Simulation summary

Within r²SCAN+U, Ce$_{2}$KCl$_{6}$ in C2/c is found to have a field gradient Vzz (K) of -1.70 ×10²¹ V/m², a field gradient's asymmetry (K) of 0.51, a quadrupole coupling size (K) of 2.47 MHz and a highest NQR line (K) of 1.29 MHz.